DFT results

Q: What does rVV10 give for Ga2Te4S (C2/m)?
A: The formation energy is -0.2 eV atom⁻¹.

Q: What does r2SCAN give for LiBa2AgP2 (P-6m2, No. 187)?
A: The formation energy is -1.0 eV atom⁻¹.